Simulation summary

Formula, Space group, Method, Result
intermetallic TaRuAl, No. 38, DFT-PBEsol, unit cell volume 364.9 Å³; number of formula units Z 8; volume per atom 15.20 Å³
LaCr3Ti4O12, Im-3, r2SCAN+U, unit cell volume 429.2 Å³; number of formula units Z 2; volume per atom 10.73 Å³
SbAs3Te6, No. 11, r2SCAN+D4, unit cell volume 632.0 Å³; number of atoms in the cell 20
rubidium hexafluoroniobate, No. 166, DFT-PBE, unit cell volume (hexagonal axes) 446.9 Å³; number of atoms in the cell 24
intermetallic TaPd2Zn, No. 123, r2SCAN+rVV10, unit cell volume 59.65 Å³; number of formula units Z 1
intermetallic Ti4NiAu3, No. 123, DFT-PBEsol, unit cell volume 123.6 Å³; number of atoms in the cell 8
In3SiN, No. 63, DFT-PBEsol, unit cell volume (20 atoms) 375.0 Å³; volume per atom 18.75 Å³
RbMgH2F, No. 123, PET-OMAD-S (machine-learned potential), unit cell volume (5 atoms) 67.61 Å³
ScHfP (scandium hafnium phosphide), No. 129, DFT-r2SCAN, unit cell volume 112.1 Å³; number of formula units Z 2; volume per atom 18.68 Å³
CsRb2Au3Sb2 (cesium rubidium gold antimonide), No. 166, PBEsol+D3, "unit cell volume (hexagonal axes, Z = 3) 734.3 Å³"
K2BrCl8, No. 2, r2SCAN+rVV10, unit cell volume (11 atoms) 321.0 Å³
Li5HfP3 (lithium hafnium phosphide), No. 15, PET-OMat-S (machine-learned potential), unit cell volume 632.9 Å³; number of atoms in the cell 36; volume per atom 17.58 Å³